Within r²SCAN with HSE06 band edges, a N_O center in cubic perovskite BaSnO3 is found to have a no. of unpaired electrons for defect charge +1 of 2, a no. of unpaired electrons for defect charge 0 of 1 and a no. of unpaired electrons for defect charge -1 of 0.00. Ra4NiRe2O12 (space group R-3m) was studied in r²SCAN+U, where its magnitude of ms(Ni) with SOC equals 1.74 Bohr magnetons and its total spin moment (SOC included) equals 2.00 μB per formula unit.